Computed values

With DFT (r2SCAN), we obtain for As1 Au1 Ge1 (space group C2, No. 5) a hole Fröhlich coupling constant of 0.077 and a Fröhlich α for electrons of 0.054.